Simulation summary

DFT (r2SCAN) predicts that ScMg2Zr in P4/mmm has an electrons per atom (filled shells, Sc 3d) of 2.1, a band centre from the Fermi level (filled shells, Sc 3d) of -0.94 eV, an electrons per atom (filled shells, Zr 4d) of 3.5 and a band centre from the Fermi level (filled shells, Zr 4d) of -1.09 eV.
DFT (r2SCAN) predicts that Sc₆GeAs₂Se₃ in No. 12 has an electrons per atom (filled shells, As 4s) of 1.6, a band centre from the Fermi level (filled shells, As 4s) of -11.59 eV, an electrons per atom (filled shells, As 4p) of 4.1, a band centre from the Fermi level (filled shells, As 4p) of -3.43 eV, an electrons per atom (filled shells, Se 4p) of 4.8 and a band centre from the Fermi level (filled shells, Se 4p) of -4.77 eV.
r²SCAN+rVV10 predicts that La₅Sn₂OSe in No. 123 has an electrons per atom (filled shells, Sn 5p) of 3.0, a band centre from the Fermi level (filled shells, Sn 5p) of -1.63 eV, an electrons per atom (filled shells, O 2p) of 4.6, a band centre from the Fermi level (filled shells, O 2p) of -5.50 eV, an electrons per atom (filled shells, Se 4p) of 4.5 and a band centre from the Fermi level (filled shells, Se 4p) of -4.04 eV.
DFT (r2SCAN) gives BaPbSi₂O₆ in No. 63 an electrons per atom (filled shells, Ba 5p) of 5.9, a band centre from the valence band top (filled shells, Ba 5p) of -10.31 eV, an electrons per atom (filled shells, Pb 6s) of 1.7, a band centre from the valence band top (filled shells, Pb 6s) of -5.05 eV, an electrons per atom (filled shells, Pb 6p) of 1.0 and a band centre from the valence band top (filled shells, Pb 6p) of -2.48 eV.